Computed values

1. Mg2Rh3Zn [Cmmm, orthorhombic], (001) face, top layer a half-occupied layer of Rh, then Mg2Zn: r²SCAN tensile surface stress averaged over directions 0.3 N/m
2. CaZn(AsO4)(OH) [P212121]: r²SCAN energy of formation -1.97 eV per atom
3. ordered CdTe0.875Se0.125 [F-43m, cubic], for T = 300 K: r2SCAN+rVV10 lattice thermal conductivity 3.7 W/(m K), isotopically pure lattice thermal conductivity 3.8 W/(m K), lattice thermal conductivity in 100 nm grains 1.9 W/(m K), lattice thermal diffusivity 3.1 mm²/s, isochoric heat capacity 1.19 MJ/(m³ K), heat capacity weighted anharmonic linewidth percent of frequency 2.9
4. K3SiH7 [P4/mbm, tetragonal]: r²SCAN (remark: doubtful) mean electron mass 1.09 electron masses
5. Ho2Fe2Si2C [C2/m, monoclinic]: r²SCAN shear modulus 80.6 GPa, Young's modulus 195 GPa, Poisson ratio 0.21, density 7.87 g/cm³, hydrostatic bulk modulus 111 GPa, universal anisotropy index 0.43
6. TiMoTc [Cmcm, orthorhombic]: r2SCAN+rVV10 energy of formation -0.41 eV per atom
7. RbIrWO6 [Imma]: r²SCAN net moment 0.00 μB per atom
8. La2IrZn [P2_1/m, monoclinic]: r²SCAN states at the Fermi level per eV per atom of its element (La 5d) 1.04, states at the Fermi level per eV per atom of its element (La 4f) 0.10, states at the Fermi level per eV per atom of its element (Ir 5d) 0.28, states at the Fermi level per eV per atom of its element (Zn 3d) 0.009
9. Rh2MnAl [P4/mmm, tetragonal]: r²SCAN net moment 0.00 μB per atom
10. lutetium sulfide [R-3c, rhombohedral], for T = 300 K: r²SCAN median free path (heat carriers) 120 nm, median speed (heat carriers) 2.2 km/s, median lifetime (heat carriers) 50 ps
11. Ba3SnTeS4 [Cmcm, orthorhombic], barium-site potassium, 8f (0, 0.35, 0.02): r2SCAN+rVV10 with HSE06 band edges (remark: further charges may be stable) emission width at 300 K (electron capture at charge 0) 0.49 eV
12. Co6Ni3In14 [C222, orthorhombic]: LDA calculated band gap 0.00 eV
13. 2H delafossite copper indium oxide, copper-site magnesium, under the most favorable growth conditions for the defect: r2SCAN with HSE06 band edges formation energy with Fermi level in mid gap 1.77 eV
14. Sb3AsTe6 [P2_1/m, monoclinic]: HSE06+SOC undoped Seebeck coefficient (300 K) -308 μV/K, undoped Seebeck coefficient (600 K) -183 μV/K, undoped Seebeck coefficient (900 K) -136 μV/K
15. TiPtZn [P-62m, hexagonal]: r²SCAN volume 15.0 Å³ per atom
16. MnF2(100) grown on BaTe(100): r2SCAN+rVV10 work of separation 0.81 J/m², shortest distance across 2.51 Å, interface dipole 1.42 eV
17. TmBi2O4Cl [P4/mmm, tetragonal]: r²SCAN strongest infrared line 275 cm-1, strongest infrared line's intensity 3943 km/mol, total infrared intensity 6630 km/mol, highest polar longitudinal frequency 562 cm-1
18. Y2CoPt3Ge4 [P-4m2, tetragonal]: r²SCAN (remark: metallic, and in good metals electrons carry most of the heat) bulk over shear modulus 3.62, longitudinal sound speed 4.29 km/s, transverse sound speed 1.93 km/s, mean sound speed 2.17 km/s, Debye temperature 247 K, minimum lattice thermal conductivity 0.66 W/(m K)
19. rock-salt EuS [Fm-3m]: optB86b-vdW elastic constant C33 158 GPa, elastic constant C44 28.6 GPa, elastic constant C66 28.6 GPa [experimental value: C44 27.3 GPa (NaCl type, single crystal)]
20. C16H13FN2O2 [P-1, triclinic]: r2SCAN+rVV10 electron mass (at 22° from b) 6.6 m_e, electron mass (at 14° from [1−11]) 12 m_e, electron mass (at 17° from [10−1]) 24 m_e
21. Rb2Np(PO4)2 [P-3, trigonal]: r²SCAN energy of formation -2.78 eV per atom
22. Rb2Mg3NpF12 [R-3m, rhombohedral]: r2SCAN shifted to the HSE06 gap refractive index at 589 nm (across c) 1.47, refractive index at 589 nm (along c) 1.45
23. BaMgB2O5 [C2, monoclinic], -1% biaxial strain parallel to (100): HSE06 calculated band gap 6.13 eV
24. Tl2Al2O(PO4)2 [P-1]: r²SCAN nearest neighbours (P–O) 1.51 Å, nearest neighbours (Al–O) 1.69 Å, nearest neighbours (Tl–O) 2.59 Å